When hafnium-site calcium paired with hafnium-site magnesium in monoclinic hafnium oxide is calculated with HSE06 (remark: Ca_Hf–Mg_Hf(-4) may not be converged), the net spin moment (charge -4) is 0 μB.
When oxygen-site nitrogen paired with oxygen-site nitrogen in hafnon (hafnium silicate) is calculated with HSE06, the net spin moment (charge +2) is 0 μB, the net spin moment (charge +1) is 1 μB, the net spin moment (charge 0) is 0 μB and the net spin moment (charge -2) is 0 μB.
We ran HSE06 on oxygen-site fluorine paired with interstitial oxygen in ordered Hf0.5Zr0.5O2 [Pc] (alloy with ordered site occupancy) (remark: the host may rearrange around F_O–O_i(+1)) and found that its net spin moment (charge +1) is 0 μB.